DFT results

| Crystal | Space group | Method | Result | experimental value |
|---|---|---|---|---|
| GeK | I4_1/acd | r2SCAN | shear modulus G 11 GPa; Young's modulus (Y) 27 GPa | - |
| In2LaMg2Zn2 | R-3m | r2SCAN | shear modulus G 39.6 GPa; Young's modulus (Y) 96.0 GPa; Poisson's ratio 0.21; D_calc 5.55 g/cm³; bulk modulus (K) 55.3 GPa; universal elastic anisotropy (AU) 0.06 | - |
| MnO6RhSn | P4_2nm | r2SCAN+U | shear modulus G 97.4 GPa; Young's modulus (Y) 256 GPa; Poisson's ratio 0.31; D_calc 6.47 g/cm³; bulk modulus (K) 228 GPa; universal elastic anisotropy (AU) 2.1 | - |
| C16H14BaO8 | C2/c | r2SCAN+rVV10 | shear modulus G 6.7 GPa; Young's modulus (Y) 17.4 GPa; Poisson's ratio 0.29; D_calc 1.92 g/cm³; bulk modulus (K) 12.7 GPa; universal elastic anisotropy (AU) 2.0 | - |
| Ag3Zn2Ga2 | C2/m | r2SCAN | shear modulus G 22.0 GPa; Young's modulus (Y) 60.9 GPa; Poisson's ratio 0.39; D_calc 8.66 g/cm³; bulk modulus (K) 86.0 GPa; universal elastic anisotropy (AU) 2.0 | - |
| Pt5TiZn2 | I4/mmm | r2SCAN | shear modulus G 86.5 GPa; Young's modulus (Y) 230 GPa; Poisson's ratio 0.33; D_calc 16.4 g/cm³; bulk modulus (K) 222 GPa; universal elastic anisotropy (AU) 0.66 | - |
| BaGePdSn2 | I4mm | r2SCAN | shear modulus G 33.5 GPa; Young's modulus (Y) 85.9 GPa; Poisson's ratio 0.28; D_calc 7.28 g/cm³; bulk modulus (K) 65.8 GPa; universal elastic anisotropy (AU) 0.05 | - |
| HP2 | C2/m | r2SCAN+rVV10 | shear modulus G 15.1 GPa; Young's modulus (Y) 37.0 GPa; Poisson's ratio 0.22; D_calc 2.07 g/cm³; bulk modulus (K) 14.5 GPa; universal elastic anisotropy (AU) 5.4 | HP2 (phase not stated): density = 1.83 g/cm³ (292 K) |
| C2SbSc4Sn | P-6m2 | r2SCAN | shear modulus G 65.2 GPa; Young's modulus (Y) 162 GPa; Poisson's ratio 0.24; D_calc 5.09 g/cm³; bulk modulus (K) 103 GPa; universal elastic anisotropy (AU) 0.03 | - |
| Ba6S4Sb | Cmcm | r2SCAN+rVV10 | shear modulus G 19.9 GPa; Young's modulus (Y) 50.4 GPa; Poisson's ratio 0.27; D_calc 4.49 g/cm³; bulk modulus (K) 35.9 GPa; universal elastic anisotropy (AU) 0.41 | - |
| CaMg6Y5 | Immm | r2SCAN | shear modulus G 25.1 GPa; Young's modulus (Y) 62.5 GPa; Poisson's ratio 0.25; D_calc 3.08 g/cm³; bulk modulus (K) 41.0 GPa; universal elastic anisotropy (AU) 2.5 | - |
| Pd3Y4Zn | Pmm2 | r2SCAN | shear modulus G 24.5 GPa; Young's modulus (Y) 66.7 GPa; Poisson's ratio 0.36; D_calc 6.79 g/cm³; bulk modulus (K) 80.5 GPa; universal elastic anisotropy (AU) 0.57 | - |